{"compound": "SrIrAs", "space_group": "#198", "method": "r2SCAN", "formation energy relative to the convex hull [meV per atom]": 0.0, "cohesive energy Ec [eV/atom]": 4.83, "total density of states (TDOS) at EF [per eV per atom]": 0.21, "bare linear specific-heat coefficient γb [mJ/(mol K²)]": 1.47, "ρ [g/cm³]": 8.42, "formation enthalpy with spin-orbit coupling [eV/atom]": -0.882}
{"compound": "AgSbP2S6", "space_group": "#2", "method": "r2SCAN+rVV10", "heat capacity at constant volume (50 K) [J/(mol K)]": 68, "heat capacity at constant volume (100 K) [J/(mol K)]": 129, "heat capacity at constant volume (200 K) [J/(mol K)]": 190, "heat capacity at constant volume (298 K) [J/(mol K)]": 216, "heat capacity at constant volume (600 K) [J/(mol K)]": 240, "heat capacity at constant volume (1000 K) [J/(mol K)]": 246}
{"compound": "HfZrTiTe6", "space_group": "#156", "method": "PBEsol+DMFT", "Sommerfeld coefficient γ [mJ/(mol K²)]": 7.605}
{"compound": "TaVPd4Ni2", "space_group": "#21", "method": "PBEsol+DMFT", "Sommerfeld coefficient γ [mJ/(mol K²)]": 20.080}
{"compound": "Y2Au3Al5", "space_group": "Cmc21", "system": "element: Al", "method": "r2SCAN, harmonic", "upper-to-lower edge frequency ratio of the lowest phonon band gap (r2SCAN, 1 if no gap)": 1.06, "zero-point energy (ZPE) calculated with r2SCAN [meV per atom]": 33.3, "DFT (r2SCAN) vibrational entropy at T = 298 K [J/(mol K)]": 331, "mean vibration frequency of aluminum atoms with the r²SCAN meta-GGA [cm-1]": 245, "mean force constant of Al (r2SCAN) [N/m]": 103, "r2SCAN rms vibrational amplitude of Al per Cartesian direction at 0 K [Å]": 0.0542}
{"compound": "CaLaMg", "space_group": "#129", "method": "r2SCAN", "formation energy relative to the convex hull [meV per atom]": 25, "cohesive energy Ec [eV/atom]": 2.63, "total density of states (TDOS) at EF [per eV per atom]": 0.82, "bare linear specific-heat coefficient γb [mJ/(mol K²)]": 5.82, "ρ [g/cm³]": 3.27}
{"compound": "W2CoNi4Cu", "space_group": "#123", "method": "PBEsol+DMFT", "Sommerfeld coefficient γ [mJ/(mol K²)]": 48.120}
{"compound": "La2NiAgZn", "space_group": "#11", "system": "(010)-oriented surface, d_slab = 4.5 Å", "method": "PBEsol+DMFT", "Sommerfeld coefficient γ [mJ/(mol K²)]": 9.025}